Calculated properties

CsCd4P2As (P4/mmm, tetragonal) by optB88-vdW => mean electron effective mass 0.07 electron masses
Gd4Mo4O11 (Pbam, orthorhombic) by r2SCAN+U => density 7.65 g/cm³, energy above competing phases 112 meV/atom
Ca3Mg2 (P4/mbm, tetragonal) by r²SCAN => nearest neighbours (Mg–Mg) 3.23 Å, nearest neighbours (Ca–Mg) 3.39 Å
MgPtAuIn (F-43m, cubic) by r²SCAN => interband ε2 (3 eV) 6.4, interband ε2 (5 eV) 4.8
KPb2TiBr8 (P-1, triclinic) by HSE06 => computed least direct gap 2.51 eV, computed band gap with spin-orbit coupling 2.45 eV
low quartz (silicon(IV) oxide), sheared by +2.4% between the [11-20] and [0001] axes by HSE06 => computed band gap 7.6 eV [measured: unstrained SiO2 (quartz, P3121): band gap = 9.0 eV (approximate)]
Tl2NbOCl5 (I4mm, tetragonal) by r2SCAN+rVV10 => electrons per atom (filled shells, O 2p) 4.5, band centre from the valence band top (filled shells, O 2p) -2.56 eV, electrons per atom (filled shells, Cl 3p) 5.4, band centre from the valence band top (filled shells, Cl 3p) -1.77 eV
Hf2Mn (C2/m, monoclinic) by r²SCAN => volume 20 Å³ per atom
chromium phosphorus tetrasulfide (C2/m, monoclinic) by r2SCAN+rVV10 shifted to the HSE06 gap => computed onset above band gap 0.13 eV, onset of direct absorption at 10 per μm 2.17 eV, direct absorption at 589 nm 8.5 per μm, efficiency of an ideal solar cell 0.5 μm thick by direct absorption 20.2 %
NiPt (R-3m, rhombohedral) by r²SCAN => net magnetic moment 0.6 μB per atom [measured: NiPt (disordered, Fm-3m): saturation moment per atom = 0.25 μB (disordered, vibrating sample magnetometer)]
Ba2Ca2Sb2S (I4/mmm) by r2SCAN+rVV10 shifted to the HSE06 gap => refractive index at long wavelengths 2.89, electronic permittivity 8.34, refractive index at 589 nm 3.52, birefringence at long wavelengths 0.161, birefringence at 589 nm 0.107, onset of direct absorption at 1 per μm 1.12 eV
TaZnAl (Amm2, orthorhombic) by r²SCAN => formation energy -0.3 eV per atom